When Mo on Ga's site in β-Ga2O3 (space group C2/m) is calculated with HSE06, the net spin moment (charge +3) is 0 μB, the net spin moment (charge +2) is 1 μB, the net spin moment (charge +1) is 2 μB and the net spin moment (charge 0) is 3 μB.
When La on Hf's site next to Sc on Hf's site in monoclinic HfO2 (space group P21/c) is calculated with HSE06, the net spin moment (charge -2) is 0 μB.